DFT results

* Ba1 In1 Sn4 (space group Immm): DFT-r2SCAN energy above hull 45 meV/atom, cohesive energy 3.24 eV/atom, states at Fermi level 0.34 per eV per atom, unenhanced Sommerfeld coefficient 4.86 mJ/(mol K²), density 6.48 g/cm³, formation energy with spin-orbit coupling -0.324 eV/atom